## Mg2ZnBi2 (space group Ibam)
r²SCAN+rVV10 results
distance to the convex hull: 57 meV/atom
cohesion energy: 2.23 eV per atom
DOS at the Fermi level: 0.16 per eV per atom
bare linear specific-heat coefficient γb: 1.85 mJ/(mol K²)
theoretical density: 7.06 g cm⁻³
SOC-corrected formation energy: -0.127 eV per atom

## rhombohedral Y2ZnSe (space group R-3m)
r2SCAN results
distance to the convex hull: 58 meV/atom
cohesion energy: 4.23 eV per atom
DOS at the Fermi level: 0.51 per eV per atom
bare linear specific-heat coefficient γb: 4.84 mJ/(mol K²)
theoretical density: 5.43 g cm⁻³

## monoclinic ZrPdGe (space group P2_1/m)
r2SCAN results
distance to the convex hull: 0.0 meV/atom
cohesion energy: 5.50 eV per atom
DOS at the Fermi level: 0.26 per eV per atom
bare linear specific-heat coefficient γb: 1.83 mJ/(mol K²)
theoretical density: 8.73 g cm⁻³

## monoclinic SrPdAg3 (space group P2_1/m)
r2SCAN results
distance to the convex hull: 68 meV/atom
cohesion energy: 3.15 eV per atom
DOS at the Fermi level: 0.30 per eV per atom
bare linear specific-heat coefficient γb: 3.55 mJ/(mol K²)
theoretical density: 8.12 g cm⁻³

## hexagonal LaPd3Au2 (space group P6/mmm)
r2SCAN results
distance to the convex hull: 14 meV/atom
cohesion energy: 4.50 eV per atom
DOS at the Fermi level: 0.38 per eV per atom
bare linear specific-heat coefficient γb: 5.34 mJ/(mol K²)
theoretical density: 12.11 g cm⁻³
SOC-corrected formation energy: -0.663 eV per atom

## monoclinic Cr3NiN (space group P2_1/m)
r2SCAN results
distance to the convex hull: 159 meV/atom
cohesion energy: 4.17 eV per atom
DOS at the Fermi level: 0.56 per eV per atom
bare linear specific-heat coefficient γb: 6.65 mJ/(mol K²)
theoretical density: 6.80 g cm⁻³

## hexagonal LaIrAs (space group P6_3/mmc)
r2SCAN results
distance to the convex hull: 92 meV/atom
cohesion energy: 5.77 eV per atom
DOS at the Fermi level: 0.98 per eV per atom
bare linear specific-heat coefficient γb: 6.93 mJ/(mol K²)
theoretical density: 10.12 g cm⁻³
SOC-corrected formation energy: -1.121 eV per atom

## Ta4Pd3Se16 (space group C2/m)
r²SCAN+rVV10 results
distance to the convex hull: 10 meV/atom
cohesion energy: 4.56 eV per atom
DOS at the Fermi level: 0.22 per eV per atom
bare linear specific-heat coefficient γb: 12.0 mJ/(mol K²)
theoretical density: 7.51 g cm⁻³
SOC-corrected formation energy: -0.648 eV per atom

## trigonal Sc9Al3O2 (space group P-3m1)
r2SCAN results
distance to the convex hull: 18 meV/atom
cohesion energy: 4.95 eV per atom
DOS at the Fermi level: 0.62 per eV per atom
bare linear specific-heat coefficient γb: 20.3 mJ/(mol K²)
theoretical density: 3.36 g cm⁻³

## Sc2W3Si4 (space group P21/c)
r2SCAN results
distance to the convex hull: 12 meV/atom
cohesion energy: 6.21 eV per atom
DOS at the Fermi level: 0.29 per eV per atom
bare linear specific-heat coefficient γb: 6.12 mJ/(mol K²)
theoretical density: 8.96 g cm⁻³
SOC-corrected formation energy: -0.572 eV per atom

## tetragonal CaYSb (space group I4/mmm)
r²SCAN+rVV10 results
distance to the convex hull: 78 meV/atom
cohesion energy: 4.07 eV per atom
DOS at the Fermi level: 0.54 per eV per atom
bare linear specific-heat coefficient γb: 3.84 mJ/(mol K²)
theoretical density: 4.85 g cm⁻³
SOC-corrected formation energy: -0.956 eV per atom

## tetragonal Ti5Fe4Ga (space group P4/mmm)
r2SCAN results
distance to the convex hull: 26 meV/atom
cohesion energy: 4.77 eV per atom
DOS at the Fermi level: 0.55 per eV per atom
bare linear specific-heat coefficient γb: 12.9 mJ/(mol K²)
theoretical density: 6.35 g cm⁻³